Computed values

Calculations on Ca5P3F in P6_3/mcm with DFT-r2SCAN yield an energy above hull (E_hull) of 0.0 meV per atom, a cohesive energy of the solid of 4.21 eV per atom and a density of 2.71 g/cm3.

Calculations on Ag2SnSeTe2 in Cmc21 with DFT-PBEsol yield a G_Hill of 12.46 GPa, a Young's modulus (Voigt–Reuss–Hill average) of 34.33 GPa, a Poisson's ratio from the Hill-averaged bulk and shear moduli of 0.378, a longitudinal acoustic velocity (polycrystalline average) of 3.232 km/s, an aggregate shear-wave velocity V_S of 1.433 km/s and a Debye temperature from elastic wave velocities of 154.1 K.